compound, space group, functional, remark, result
hexagonal VAuGa, "P-62m, hexagonal", MACE-MPA-0 (machine-learned potential), not the ground state; doubtful: it relaxed to a cell whose proportions differ from the given one's by over 8%, cell volume (9 atoms) 141.4 Å³
rhombohedral NdReBr, "R-3m, rhombohedral", rev-vdW-DF2, -, cell volume (hexagonal axes) 505.6 Å³; number of atoms in the cell 18
tetragonal Th2Ge, "I4/mcm, tetragonal", r2SCAN+rVV10, -, conventional cell volume (12 atoms) 331.3 Å³
tetragonal HoSb2O4I, "P4/mmm, tetragonal", PBEsol, -, unit cell volume 134.3 Å³; number of atoms in the cell 8
orthorhombic CuBiZrS4, "Imma, orthorhombic", r²SCAN, -, unit cell volume (Z = 4) 624.8 Å³
rhombohedral HgPb4SSe4, "R3m, rhombohedral", PET-MAD-S 1.6 (machine-learned potential), -, "conventional cell volume (hexagonal axes, Z = 3) 1089 Å³"
CuPbAs, P42/mmc, r²SCAN, -, cell volume V 160.0 Å³; number of atoms in the cell 6; volume per atom 26.67 Å³
trigonal Bi(IO3)2Cl, "P3, trigonal", r²SCAN, -, volume of the unit cell (Z = 1) 209.9 Å³
NiC2N2Se2, C2/m, rev-vdW-DF2, -, volume of the conventional unit cell 241.5 Å³; number of formula units Z 2
triclinic H2AlI5, "P1, triclinic", LDA, -, unit cell volume 244.7 Å³; number of atoms in the cell 8
triclinic SrPrEuNbO6, "P-1, triclinic", r²SCAN, -, cell volume V 295.6 Å³; number of atoms in the cell 20
rhombohedral Cd2SSe, "R3m, rhombohedral", Stillinger-Weber (force field), -, unit-cell volume (hexagonal axes) 314.8 Å³; number of atoms in the cell 12